DFT results

r²SCAN run on Re2Si3 [I4/mmm] finished: unit cell volume = 129.5 Å³, number of atoms in the cell = 10, volume per atom = 12.95 Å³
MACE-MPA-0 (machine-learned potential) run on K2Ba2AsP [P-4m2] finished: unit cell volume (6 atoms) = 228.8 Å³